Computed values

When monoclinic SnIr2Sr2 (C2/c) (element: Sn) is calculated with r2SCAN+rVV10, the range of the isomer shifts of ¹¹⁹Sn's sites is 0.00 mm/s and the quadrupole splitting of ¹¹⁹Sn is 1.26 mm/s.